1. NiAgIn (space group Cmcm): r²SCAN colour CIELAB (L*) 75, colour CIELAB (a*) -1, colour CIELAB (b*) -1, colour CIELAB (C*) 1
2. CaTa2Ru3 (space group P4/mmm): r²SCAN colour CIELAB (L*) 77, colour CIELAB (a*) -2, colour CIELAB (b*) 1, colour CIELAB (C*) 2
3. SrZnIn3 (space group Cmcm): r²SCAN colour CIELAB (L*) 81, colour CIELAB (a*) 3, colour CIELAB (b*) -6, colour CIELAB (C*) 7
4. TiVCo (space group #38): r²SCAN colour CIELAB (L*) 82, colour CIELAB (a*) 0.00, colour CIELAB (b*) 2, colour CIELAB (C*) 2
5. YMn4B (space group #191): r²SCAN colour CIELAB (L*) 76, colour CIELAB (a*) 1, colour CIELAB (b*) 2, colour CIELAB (C*) 2
6. PtCu3 (space group #139): r²SCAN colour CIELAB (L*) 83, colour CIELAB (a*) 0.00, colour CIELAB (b*) 5, colour CIELAB (C*) 5
7. YScRh (space group P21/m): r²SCAN colour CIELAB (L*) 72, colour CIELAB (a*) 5, colour CIELAB (b*) -4, colour CIELAB (C*) 6
8. SrMgSn (space group #129): r²SCAN colour CIELAB (L*) 80, colour CIELAB (a*) -6, colour CIELAB (b*) 2, colour CIELAB (C*) 6
9. TiPtCuIn (space group #216): r²SCAN colour CIELAB (L*) 72, colour CIELAB (a*) 0.00, colour CIELAB (b*) 3, colour CIELAB (C*) 3
10. Rh3B2 (space group #167): r²SCAN colour CIELAB (L*) 77, colour CIELAB (a*) 3, colour CIELAB (b*) 18, colour CIELAB (C*) 19
11. Sr2MgPt3Zn4 (space group #115): r²SCAN colour CIELAB (L*) 84, colour CIELAB (a*) 0.00, colour CIELAB (b*) 10, colour CIELAB (C*) 10
12. Ca3Mg2Cu4 (space group C2/m): r²SCAN colour CIELAB (L*) 89, colour CIELAB (a*) -3, colour CIELAB (b*) 7, colour CIELAB (C*) 8